DFT results

At the r²SCAN, harmonic, at constant volume level, intermetallic Ca3Ga4 (Immm) shows a Cv (r2SCAN, harmonic, T = 298 K) of 168.0 J/(mol K).
According to r²SCAN+rVV10, harmonic, at constant volume, Ba2SrSeO6 (Fm-3m) has a Cv (r2SCAN, harmonic, T = 298 K) of 198 J/(mol K).
At the r²SCAN+rVV10, harmonic, at constant volume level, terbium dysprosium telluride (Tb3Dy2Te6) (C2/m) shows a Cv (r2SCAN, harmonic, T = 298 K) of 268 J/(mol K).
At the r²SCAN, harmonic, at constant volume level, titanium nickel phosphide (Ti3Ni20P6) (Fm-3m) shows a Cv (r2SCAN, harmonic, T = 298 K) of 644 J/(mol K).
At the r²SCAN+rVV10, harmonic, at constant volume level, yttrium thorium tin selenide (Y2Th4SnSe12) (C2/m) shows a Cv (r2SCAN, harmonic, T = 298 K) of 458 J/(mol K).
According to r²SCAN, harmonic, at constant volume, lanthanum palladium gold silicide (LaPd4AuSi) (P4/mmm) has a Cv (r2SCAN, harmonic, T = 298 K) of 167.3 J/(mol K).
According to r²SCAN, harmonic, at constant volume, BaAl2O(BO3)2 (R32) has a Cv (r2SCAN, harmonic, T = 298 K) of 187 J/(mol K).
At the r²SCAN+rVV10, harmonic, at constant volume level, strontium lead selenide (Sr3PbSe4) (Pm-3m) shows a Cv (r2SCAN, harmonic, T = 298 K) of 194.4 J/(mol K).
At the r²SCAN+rVV10, harmonic, at constant volume level, lanthanum indium sulfide (LaInS3) (Pnma) (element: In) shows a Cv (r2SCAN, harmonic, T = 298 K) of 116.0 J/(mol K).
In experiments on TiO2 (rutile, P42/mnm), the heat capacity is 55.02 J/(mol K) (298 K). According to r²SCAN, harmonic, at constant volume, titanium oxide (TiO2) (P-1) has a Cv (r2SCAN, harmonic, T = 298 K) of 54.9 J/(mol K).
According to r²SCAN, harmonic, at constant volume, intermetallic SrLaIn (Pnma) has a Cv (r2SCAN, harmonic, T = 298 K) of 73.5 J/(mol K).
At the r²SCAN, harmonic, at constant volume level, MgAl3ON3 (Pmn21) shows a Cv (r2SCAN, harmonic, T = 298 K) of 126.4 J/(mol K).